BaTa2S6 (C2/m) | r2SCAN | unit cell volume 487.1 Å³ | number of formula units Z 2 | volume per atom 27.06 Å³
Ir2RhZn (Pmm2) | r2SCAN | unit cell volume (Z = 1) 55.61 Å³ | volume per atom 13.90 Å³
RbLiCdS2 (I-4m2) | PBEsol | unit cell volume 235.5 Å³ | number of formula units Z 2 | volume per atom 23.55 Å³
ordered In0.8Al0.2P0.4As0.6 (I-4m2) | r2SCAN | unit cell volume (20 atoms) 523.5 Å³
cubic lanthanum oxide (Ia-3) | PBE+D3 | unit cell volume (80 atoms) 1458 Å³
YIn3Ge4O14 (R-3m) | MACE-MPA-0 (machine-learned potential) | unit cell volume (hexagonal axes) 732.7 Å³ | number of atoms in the cell 66
LiAgIn2Te4 (I-4) | PET-OMAD-S (machine-learned potential) | unit cell volume 523.0 Å³ | number of formula units Z 2
Ni3Au (Pm-3m) | PBEsol | unit cell volume 48.20 Å³ | number of atoms in the cell 4